otavite (CCdO₃) (No. 167); RPBE; orientation-averaged shear modulus G 28.0 GPa; Young's modulus of a randomly oriented polycrystal 74.7 GPa; Poisson's ratio of a randomly oriented polycrystal 0.336; elastic stiffness coefficient c11 139 GPa; elastic stiffness coefficient c12 70.6 GPa; elastic stiffness coefficient c13 52.3 GPa
BeP₂Sb₂Si₂Zn (No. 5); LC-ωPBE; energy relative to the composition-weighted average of BeZnSi₂P₄ and BeZnSi₂Sb₄ in their I4̄ forms 86.69 meV/atom
AuMn (No. 123); r²SCAN; formation enthalpy -0.35 eV/atom
PdZn/3C-SiC(100) stack; r²SCAN; interfacial energy γ 0.76 J/m2